Simulation summary

## monoclinic Li3CuP3 (C2/m, #12)
DFT (r2SCAN) results
wavelength of the reflectance dip: 720 nm
reflectance at the dip minimum: 20 %

## trigonal TaNbGaB (P-3m1, #164)
DFT (r2SCAN) results
wavelength of the reflectance dip: 480 nm
reflectance at the dip minimum: 44 %

## rhombohedral YAu4Ga2Al (R-3m, #166)
DFT (r2SCAN) results
wavelength of the reflectance dip: 430 nm
reflectance at the dip minimum: 59 %

## tetragonal ScRu4Sn3 (I4/mmm, #139)
DFT (r2SCAN) results
wavelength of the reflectance dip: 410 nm
reflectance at the dip minimum: 42 %